compound; symmetry; theory; CIELAB lightness L*; a* value; b*; CIELAB chroma
Y2RhIrIn4; #38; DFT-r2SCAN; 75; 4; -1; 4
HfAuGe2; #129; DFT-r2SCAN; 80; 2; -1; 2
Zr3Co2AuAl3; #189; DFT-r2SCAN; 81; 0.00; 2; 2
La3RuCu; #12; DFT-r2SCAN; 81; -1; 2; 2
Fe4Co; #69; DFT-r2SCAN; 78; 1; 2; 3
L10 MnPd; -; DFT-r2SCAN; 85; -5; -1; 5
Sr4Cu3Zn; #25; DFT-r2SCAN; 85; -4; 12; 12
LiAgBr3; #9; r2SCAN+rVV10; 48; 3; 19; 19
La3Rh3Ga8; #12; DFT-r2SCAN; 79; -1; 3; 4
Hf4Ni3As8; #115; DFT-r2SCAN; 79; 1; 4; 4
Ag2Au4Zn3; #12; DFT-r2SCAN; 89; 3; 9; 10
ScPdPt6; #123; DFT-r2SCAN; 84; -1; 0.00; 1
TlOsOBr4; #12; r2SCAN+rVV10; 58; -1; 6; 6
Y3Ni3Cu; #63; DFT-r2SCAN; 79; 1; -1; 1
Sc3P2Se; #194; DFT-r2SCAN; 62; 2; -4; 5
Mg2Ir5ZnP2; #127; DFT-r2SCAN; 79; -1; 5; 5